formula	space group	system	method	remark	surface energy [J/m2]
InGaSb2	Pmn21	(110) surface, 8.7 Å film	LDA	doubtful: it includes the strain energy of another functional's geometry	0.68
hafnium niobium silicide HfNb2Si2	P4/mbm, #127	(100)-oriented surface, thickness t = 3.4 Å	PBEsol	-	2.90
molybdenum gallium boride Mo2GaB2	P4/mbm, #127	(110)-oriented surface	r2SCAN	-	2.05
calcium tungsten oxide CaWO4	I41/amd, #141	(101)-oriented surface	r2SCAN	-	0.53
Ti4GaC2Se (11-20)	P-6m2, #187	thickness t = 4.7 Å	PBEsol	-	2.35
TiP2S6 (100)	Fdd2, #43	-	r2SCAN+rVV10	-	0.27
lead cadmium uranium oxide Pb2CdUO8	Pmmm, #47	(111)-oriented surface	r2SCAN	-	0.81
titanium vanadium oxide TiVO4	Pmma, #51	(100)-oriented surface, thickness t = 7.6 Å	HSE06	doubtful: it includes the strain energy of another functional's geometry	0.70
Hf-Ta-Ir compound Hf2TaIr	P4/mmm, #123	(110)-oriented surface, thickness t = 4.6 Å	HSEsol	doubtful: it includes the strain energy of another functional's geometry	1.98
Hf-Pd-Ga compound HfPdGa2	Pnma, #62	(100)-oriented surface, thickness t = 9.8 Å	r2SCAN+SOC	doubtful: it includes the strain energy of another functional's geometry	1.87
Er-Rh-Sn compound ErRhSn	P-62m, #189	(10-10)-oriented surface, top layer half a layer of ErRhSn, then Sn	r2SCAN	-	1.44
ThSiSe (001)	I4/mmm, #139	top layer Se, then Th	r2SCAN	-	0.34
V2Cr2SiB6 (010)	Cmmm, #65	treated as non-magnetic	r2SCAN	-	1.89
Li4Sr3P4	Immm	(121) surface	r2SCAN+rVV10	-	0.91
Sc3PtGa2Al3	P-62m	(10-10) surface, 5.8 Å film	HSE06	doubtful: it includes the strain energy of another functional's geometry	1.84
La2Pd6Al	R-3m	(10-11) surface, 9.6 Å film	LDA	doubtful: it includes the strain energy of another functional's geometry	1.37
titanium vanadium indium carbide TiVInC	P-3m1, #164	(10-10)-oriented surface, top layer In (out of TiVIn), then TiV (out of TiVIn) and 2 C	r2SCAN	-	1.80
lithium rhodium palladium antimonide LiRhPdSb	P4/nmm, #129	(113)-oriented surface	r2SCAN	-	1.02
CsDyO2	P63/mmc	(0001) surface	r2SCAN+rVV10	may be polar	1.97
HfVW	Imma	(110) surface	r2SCAN	-	2.80
InGaAsSb (110)	P2221, #17	thickness t = 8.6 Å	PBEsol	-	0.47
CuAsTe3 (100)	Cmc21, #36	thickness t = 8.5 Å	LDA	doubtful: it includes the strain energy of another functional's geometry	0.31
MnCo3	P4/mmm	(100) surface	r2SCAN	-	2.56
calcium rhodium indium germanide Ca3RhIn3Ge2	P-62m, #189	(10-10)-oriented surface, thickness t = 6.3 Å	WC	doubtful: it includes the strain energy of another functional's geometry	1.06